{"formula": "gold boride (AuB)", "sg": "P4/nmm", "xc": "AM05", "volume of the conventional unit cell (Z = 2) [Å³]": 48.11}
{"formula": "strontium lanthanum uranium oxide (Sr2LaUO6)", "sg": "P21/c", "xc": "r2SCAN+U", "unit cell volume [Å³]": 327.2, "number of atoms in the cell": 20}
{"formula": "ScPd2In4 intermetallic", "sg": "P4/mmm", "xc": "r2SCAN", "volume of the conventional unit cell (Z = 1) [Å³]": 142.9}
{"formula": "indium aluminum selenide (InAlSe3)", "sg": "Cm", "xc": "SevenNet-l3i5+D3(BJ) (machine-learned potential)", "volume of the unit cell [Å³]": 481.1, "number of formula units Z": 4}
{"formula": "SrAgAuAl3 intermetallic", "sg": "P63/mmc", "xc": "HSE12", "volume of the unit cell [Å³]": 240.9, "number of atoms in the cell": 12}
{"formula": "TaPd2Ni intermetallic", "sg": "P4/mmm", "xc": "PBEsol", "volume of the conventional unit cell [Å³]": 56.32, "number of atoms in the cell": 4}
{"formula": "Cu2STe", "sg": "I-42d", "xc": "LDA", "volume of the conventional unit cell (16 atoms) [Å³]": 320.6}
{"formula": "strontium manganese carbide (SrMnC)", "sg": "P4/nmm", "xc": "r2SCAN+rVV10", "unit-cell volume [Å³]": 109.3, "number of atoms in the cell": 6, "volume per atom [Å³]": 18.22}
{"formula": "strontium hafnium titanium oxide (Sr2HfTiO6)", "sg": "Pmm2", "xc": "PET-OMat-S (machine-learned potential)", "unit cell volume [Å³]": 133.9, "number of atoms in the cell": 10}
{"formula": "C8H28F6N2O4V2", "sg": "P-1", "xc": "r2SCAN+D3(BJ)", "conventional cell volume [Å³]": 426.7, "number of formula units Z": 1, "volume per atom [Å³]": 8.535}
{"formula": "TiZr3SSe7", "sg": "P3m1", "xc": "rVV10", "conventional cell volume [Å³]": 297.4, "number of formula units Z": 1}
{"formula": "yttrium tantalum germanide (YTaGe)", "sg": "P4/nmm", "xc": "r2SCAN", "unit-cell volume [Å³]": 126.7, "number of atoms in the cell": 6}
{"formula": "calcium magnesium telluride (CaMg2Te3)", "sg": "Immm", "xc": "r2SCAN", "conventional cell volume [Å³]": 341.4, "number of atoms in the cell": 12, "volume per atom [Å³]": 28.45}
{"formula": "Cu6ZnAl3 intermetallic", "sg": "P3m1", "xc": "r2SCAN", "unit-cell volume (Z = 1) [Å³]": 141.1, "volume per atom [Å³]": 14.11}
{"formula": "lithium platinum germanide (Li3Pt2Ge2)", "sg": "R-3m", "xc": "r2SCAN", "volume of the conventional unit cell (hexagonal axes, Z = 3) [Å³]": 313.5}
{"formula": "beryllium indium aluminum telluride (BeInAlTe4)", "sg": "I-4", "xc": "HSE06", "unit cell volume (14 atoms) [Å³]": 429.2}
{"formula": "Ca4Ni", "sg": "Pm-3m", "xc": "HISS", "cell volume V [Å³]": 179.5, "number of formula units Z": 1}
{"formula": "Cu3Au-type Pt3Pb", "xc": "r2SCAN", "volume of the conventional unit cell (4 atoms) [Å³]": 68.83}
{"formula": "molybdenum carbide (Mo2C)", "sg": "R-3m", "xc": "PBEsol", "unit cell volume (hexagonal axes) [Å³]": 109.3, "number of atoms in the cell": 9}
{"formula": "CaRhZn2 intermetallic", "sg": "Cmcm", "xc": "PET-OMat-S (machine-learned potential)", "volume of the conventional unit cell (16 atoms) [Å³]": 308.6}
{"formula": "K2TaO3(OH)", "sg": "Cm", "xc": "r2SCAN", "volume of the conventional unit cell [Å³]": 212.8, "number of atoms in the cell": 16}
{"formula": "calcium nickel nitride (CaNiN)", "sg": "P42/mmc", "xc": "r2SCAN+rVV10", "volume of the conventional unit cell (6 atoms) [Å³]": 86.64, "volume per atom [Å³]": 14.44}
{"formula": "Mn5Pt", "sg": "Pmmm", "xc": "r2SCAN", "cell volume V (6 atoms) [Å³]": 68.13}
{"formula": "In4Ga2P3As3", "sg": "P3m1", "xc": "r2SCAN", "cell volume (Z = 1) [Å³]": 302.4}
{"formula": "In2SnGeTe4", "sg": "P1", "xc": "PBEsol", "unit-cell volume [Å³]": 691.1, "number of atoms in the cell": 24, "volume per atom [Å³]": 28.80}
{"formula": "cadmium mercury telluride (CdHg3Te4)", "sg": "Cm", "xc": "MACE-MPA-0 (machine-learned potential)", "volume of the unit cell [Å³]": 591.6, "number of formula units Z": 2}
{"formula": "Zr3W", "sg": "Immm", "xc": "EAM (force field)", "unit-cell volume [Å³]": 166.0, "number of formula units Z": 2}
{"formula": "Pt6MgAl", "sg": "Fm-3m", "xc": "r2SCAN-L", "unit cell volume [Å³]": 487.5, "number of atoms in the cell": 32}
{"formula": "CsAg(OH)2", "sg": "C2", "xc": "r2SCAN", "cell volume (12 atoms) [Å³]": 205.9}
{"formula": "magnesium zinc sulfide (MgZn2S3)", "sg": "P63mc", "xc": "LDA", "cell volume V [Å³]": 238.5, "number of atoms in the cell": 12, "volume per atom [Å³]": 19.88}
{"formula": "CaWO4", "sg": "I41/a", "xc": "PBE", "cell volume (24 atoms) [Å³]": 323.7, "volume per atom [Å³]": 13.49}
{"formula": "barium hafnium selenide (BaHfSe3)", "sg": "Cmcm", "xc": "HSE06", "conventional cell volume (20 atoms) [Å³]": 593.0}